Calculated properties

At the r²SCAN level, Ca3Mg4In4 (Immm) shows a volume of the unit cell (22 atoms) of 592.9 Å³.